Computed values

- H4SeTe3Tl4 in P1: HSE06+D3 highest Gamma-point phonon wavenumber of the calculated cell 4305 cm-1
- BrCsI in Cm: CAM-B3LYP highest Gamma-point phonon wavenumber of the calculated cell 202.3 cm-1, energy of mixing ΔE_mix (reference states: CsBr2 and CsI2, both in space group C2/m) -18.16 meV atom⁻¹
- Al2B2As3P in Pm: HSE highest Gamma-point phonon wavenumber of the calculated cell 658.3 cm-1, energy of mixing ΔE_mix (reference states: AlBP2 and AlBAs2, both in space group Pmn21) 29.87 meV atom⁻¹
- CoNiZr4 in I422: EAM (force field) highest Gamma-point phonon wavenumber of the calculated cell 264.6 cm-1, energy of mixing ΔE_mix (reference states: Zr2Co and Zr2Ni, both in space group I4/mcm) 0.639 meV atom⁻¹
- Pb3Se4Sn in C2/m: r²SCAN highest Gamma-point phonon wavenumber of the calculated cell 143.7 cm-1
- CuLa2 in Pnnm: MACE-MPA-0 (machine-learned potential) highest Gamma-point phonon wavenumber of the calculated cell 130.9 cm-1
- Ba2Mn2O8Sr in R-3m: r²SCAN highest Gamma-point phonon wavenumber of the calculated cell 874.4 cm-1, maximum local spin moment 1.538 μB
- B2NP in Amm2: rVV10 highest Gamma-point phonon wavenumber of the calculated cell 1218 cm-1
- ordered Cd0.5Zn0.5Sn0.5Ge0.5O2 in Pm: HSE highest Gamma-point phonon wavenumber of the calculated cell 625.4 cm-1
- AgCs4Cu3Po4 in I-42m: GGA-PBEsol highest Gamma-point phonon wavenumber of the calculated cell 114.2 cm-1